Calculated properties

- AgBi2CuO2S2 in P-4m2: r2SCAN meta-GGA directionally averaged high-frequency permittivity 10.10
- PbSnTe2 in R-3m, No. 166: r2SCAN+rVV10 and r2SCAN directionally averaged high-frequency permittivity 33.37 [lab value: Pb0.50Sn0.50Te (alloy, Fm-3m): electronic permittivity 39.3 (4.5e+20 carriers per cm³, 300 K, p-type, infrared reflectivity)]